{"compound": "Ca-La-Pt-In compound CaLaPt2In4", "space_group": "Amm2", "method": "r²SCAN", "cell volume (Z = 2) [Å³]": 372.3, "volume per atom [Å³]": 23.27}
{"compound": "BaCo2Sn2", "space_group": "I4/mmm", "method": "GGA-PBEsol", "cell volume (Z = 2) [Å³]": 220.0}
{"compound": "OsHBrCl6", "space_group": "P1", "method": "r2SCAN+rVV10", "cell volume [Å³]": 231.4, "number of atoms in the cell": 9, "volume per atom [Å³]": 25.71}
{"compound": "Ru3OsP2O10", "space_group": "C2/m", "method": "MACE-MPA-0 (machine-learned potential)", "cell volume [Å³]": 371.9, "number of atoms in the cell": 32}